Computed values

r2SCAN+rVV10 run on RbBaYCl6 (P-31c) finished: computed band gap = 5.73 eV
HSE06+D3(BJ) run on Ge1 Nb2 S1 Te1 (P3m1) finished: computed band gap = 0.00 eV
r2SCAN+rVV10 run on Ba1 Br9 Cs3 Ge2 (P-3m1) finished: computed band gap = 2.44 eV
BLYP run on Rh1 Ti3 Zn2 (P4mm), (110) surface plane, 8.8 Å film finished: computed band gap = 0.00 eV
HSE06 run on Na1 O8 Rb2 (C2/m) finished: computed band gap = 0.00 eV
HSE06 run on Mg1 Sn2 (C2/c) finished: computed band gap = 0.00 eV
LDA run on Cl1 H1 In1 (I4/mmm), at 6 GPa finished: computed band gap = 1.35 eV
HSE06 run on CuB0.625In0.375S2 (I-42d), configurationally random alloy finished: computed band gap = 2.48 eV